First-principles data

With r²SCAN, we obtain for GaAg5Pt3 (space group P-3m1, no. 164) a cell volume V of 304.4 Å³ and a number of formula units Z of 2.
Calculations on Ta3Se (space group Pm-3n) with PET-OMat-S (machine-learned potential) yield a cell volume of 141.1 Å³, a number of atoms in the cell of 8 and a volume per atom of 17.64 Å³.
Calculations on AlZnCuPd (space group P4mm, no. 99) with r²SCAN yield a unit cell volume (Z = 1) of 53.55 Å³.
Calculations on Li2CuTaS4 (space group Pc) with PBEsol yield a unit cell volume (16 atoms) of 327.0 Å³.
Calculations on Hf4S5Te3 (space group Pm, no. 6) with r2SCAN+D3(BJ) yield a volume of the unit cell of 311.1 Å³ and a number of formula units Z of 1.
Calculations on TaNb2S3Se3 (space group Cm) with rev-vdW-DF2 yield a conventional cell volume of 372.3 Å³ and a number of formula units Z of 2.
Calculations on ScBrI2 (space group P21/m) with PET-OMat-S (machine-learned potential) (remark: doubtful: it relaxed to a cell whose proportions differ from the given one's by over 8%) yield a volume of the unit cell (Z = 2) of 393.9 Å³.
Calculations on YGe3 (space group Cmcm, no. 63) with PBEsol yield a unit cell volume (16 atoms) of 320.3 Å³.
Calculations on Y8S3 (space group R-3m, no. 166) with r²SCAN yield a cell volume V (hexagonal axes) of 909.9 Å³ and a number of atoms in the cell of 33.
With PET-OMat-S (machine-learned potential), we obtain for RuNiGeSi (space group P21/m) a volume of the unit cell of 109.8 Å³ and a number of formula units Z of 2.
Calculations on WPtO4 (space group Cmmm, no. 65) with HSE06 yield a volume of the conventional unit cell of 199.4 Å³ and a number of formula units Z of 2.
With PBE, we obtain for titanium monosilicide (TiSi) (space group Fm-3m, no. 225) a unit cell volume (8 atoms) of 132.1 Å³ and a volume per atom of 16.52 Å³.